According to r²SCAN, the (101̄1) surface of Ca₅Pb₃ in P6₃/mcm, #193 (slab thickness = 13.0 Å) has a density of states within about 0.2 eV of the Fermi energy of 0.416 states/eV per atom.